We ran r2SCAN on CoPd5SiB [No. 26] and found that its density is 9.89 g/cm³, its energy above competing phases is 102 meV/atom, its cohesive energy is 4.83 eV/atom and its states at Fermi level is 0.35 per eV per atom. When Sc2Nb [No. 12] is calculated with r2SCAN, the density is 4.62 g/cm³, the energy above competing phases is 80 meV/atom, the cohesive energy is 4.75 eV/atom and the states at Fermi level is 0.85 per eV per atom.